Compound	Space group	System	Method	Remark	Result
Ti3Tc2Ag	P4/mmm, #123	-	DFT (r2SCAN)	-	interband imaginary permittivity ε″ at 0.5 eV 47; interband imaginary permittivity ε″ at 0.75 eV 33; interband imaginary permittivity ε″ at 1 eV 26; interband imaginary permittivity ε″ at 1.25 eV 28; interband imaginary permittivity ε″ at 1.5 eV 26; interband imaginary permittivity ε″ at 2 eV 25
Sc4Pd3Sn	R-3m, #166	-	DFT (r2SCAN)	-	PDOS(E_F) of scandium 3d orbitals per eV per atom of Sc 0.83; PDOS(E_F) of palladium 4d orbitals per eV per atom of Pd 0.18; PDOS(E_F) of tin 5s orbitals per eV per atom of Sn 0.027; PDOS(E_F) of tin 5p orbitals per eV per atom of Sn 0.21
Ru3Be17	Im-3, #204	99Ru Mössbauer resonance	DFT (r2SCAN)	-	chemical isomer shift of Ru relative to ruthenium metal -0.20 mm/s; eQV_zz(Ru) -0.51 mm/s; V_zz at the Ru nucleus -6.59 ×10²¹ V/m²; quadrupole asymmetry parameter for ruthenium 0.87
Ba2La2O5	Pnma, #62	-	DFT (r2SCAN)	-	formation enthalpy -3.21 eV atom⁻¹
(O2)Zn2F6	P2/c, #13	-	hybrid DFT (HSE06)	-	largest unsigned sphere-projected magnetic moment among oxygen sites 0.30 μB; largest unsigned sphere-projected magnetic moment among fluorine sites 0.20 μB; largest unsigned sphere-projected magnetic moment among zinc sites 0.15 μB
crystalline NbRu on Al2O3, with 4.5 interfacial O atoms per nm²	-	-	r2SCAN with HSE06 band edges	a learned potential made the glass; doubtful	Schottky barrier height for holes 3.863 eV
R-3m CdCN2(01-12) on P41212 SiO2(001)	-	-	r2SCAN+rVV10 with HSE06 band edges	-	VBM of CdCN2 relative to SiO2 2.22 eV; CBM of CdCN2 relative to SiO2 -1.74 eV
InGaAl4P6	P3m1	-2% biaxial strain in the (0001) plane	DFT (r2SCAN)	-	frequency of the lowest Γ-point optical mode (negative values denote imaginary frequencies) 47.35 cm-1; ε_∞ (isotropic average) 7.944; isotropically averaged refractive index n(λ → ∞) 2.818; linear birefringence (e-ray index minus o-ray index) 0.054
K2Zn2PAs	P-6m2, #187	-	DFT (PBEsol)	-	hole effective mass m_h* harmonically averaged over directions 0.128 m0; Hill shear modulus 26.89 GPa; isotropic Young's modulus in the Voigt–Reuss–Hill (VRH) scheme 65.37 GPa; c11 115.4 GPa; c12 34.00 GPa
Sr2AuN	Cmcm	electrons	HSE06 + spin-orbit coupling	-	(PF/τ)_max (300 K) 26 ×10¹⁰ W/(m K² s); (PF/τ)_max (600 K) 37 ×10¹⁰ W/(m K² s); (PF/τ)_max (900 K) 34 ×10¹⁰ W/(m K² s)
Mg3Sc3CuGe2(10-10) surface	P-62m, #189	12.1 Å film	vdW-DF-C09	doubtful: it includes the strain energy of another functional's geometry	surface energy σ 1.55 J m-2
Pd2NbGa	P4/mmm, #123	-	DFT (r2SCAN)	-	interband imaginary permittivity ε″ at 3 eV 14; interband imaginary permittivity ε″ at 5 eV 10